Computed values

Calculations on SiSn (space group P63mc) with r²SCAN yield a unit cell volume of 108.6 Å³, a number of atoms in the cell of 4 and a volume per atom of 27.16 Å³. Calculations on Bi2Sc6SbS3 (space group C2/m) with PET-OMat-S (machine-learned potential) yield a unit cell volume of 525.6 Å³ and a number of formula units Z of 2. With PBEsol, we obtain for Y4TiSb5 (space group I4/m) a unit cell volume of 539.7 Å³ and a number of formula units Z of 2. With r²SCAN, we obtain for HgAg2SiTe2S2 (space group C2) a unit cell volume (16 atoms) of 422.2 Å³ and a volume per atom of 26.39 Å³.